Calculated properties

1. Cd₄SnSe₅ [C2/m, monoclinic]: DFT (LDA) DOS near EF (about ±0.4 eV) 0.143 states/eV per atom
2. PbFCl-type lanthanum fluoride sulfide, electron transport: r2SCAN with spin–orbit coupling Seebeck coefficient α for a doping density of 1e+18/cm³ at 600 K -503 μV/K, Seebeck coefficient α for a doping density of 1e+19/cm³ at 600 K -307 μV/K, Seebeck coefficient α for a doping density of 1e+20/cm³ at 600 K -131 μV/K
3. Fe₂Rh₃Zn [P4/mmm, tetragonal]: DFT-r2SCAN volume scaling exponent of the magnetic moment 0.27, bulk modulus −V(∂P/∂V) 208 GPa
4. CsNa2BO3 [Pmmn], holes: HSE06 with spin–orbit coupling Seebeck coefficient α for a doping density of 1e+18/cm³ at room temperature 732 μV/K, Seebeck coefficient α for a doping density of 1e+19/cm³ at room temperature 534 μV/K, Seebeck coefficient α for a doping density of 1e+20/cm³ at room temperature 338 μV/K, Seebeck coefficient α for a doping density of 1e+21/cm³ at room temperature 159 μV/K
5. InAl4As4Sb [Imm2]: DFT-PBEsol speed of sound (longitudinal, polycrystalline) 5.069 km s⁻¹, vt (polycrystal) 2.821 km s⁻¹, elastic-constant Debye temperature TD 319.8 K
6. Rh₂Zn₃Ga₂ [C2/m, monoclinic]: DFT-r2SCAN color coordinate L* 73, CIELAB a* (+ red, − green) 1, b* -2, C* (CIELAB color) 2
7. BiSc(BO3)2 [R-3], Ni on Sc's site: r2SCAN with HSE06 band edges zero-phonon line for electron capture in charge state 0 4.06 eV, reorganisation energy λ for electron capture by a centre of charge 0 1.05 eV, mean phonon energy Eph for capture of an electron by the 0 charge state 74 meV, lower limit on the Huang–Rhys factor for electron capture by a center of charge 0 14.3, classical barrier for nonradiative electron capture in the 0 charge state 2.15 eV, emission peak energy for radiative electron capture in charge state 0 3.01 eV
8. SnPbSi₄Ge₆ [C2, monoclinic]: GFN1-xTB (tight binding) elastic-constant Debye temperature TD 292.3 K
9. AgGaO2 [Pna21]: DFT-r2SCAN (remark: By 300 K the gap moves by over half of itself, which is too much for a theory of second order) phonon-induced slope of Eg(T) at room temperature without thermal expansion -0.90 meV/K, explicit (electron-phonon) part of the zero-point shift of Eg -335 meV, constant-volume vibrational band-gap renormalisation at room temperature -518 meV
10. C2/c Cu6Sn5(100) on Amm2 BaTiO3(010): r2SCAN+rVV10 (remark: this method failed a lab check: work of separation) work of separation (WoS) 0.75 J/m^2
11. C12H10Cl2Cu2N2 [P21/c]: r2SCAN+rVV10 a-axis hole effective mass 4.0 mₑ, b-axis hole effective mass 12 mₑ
12. Li₈AmO₆ [R3̄, rhombohedral]: r2SCAN shifted to the HSE06 gap theoretical offset of the absorption onset above the band gap 0.12 eV, E_onset (direct absorption, α = 10/μm) 4.77 eV, linear absorption coefficient (direct transitions, 589 nm) 0.00 per μm, ideal solar cell efficiency for a 0.5 μm thick absorber with direct absorption only 5.8 %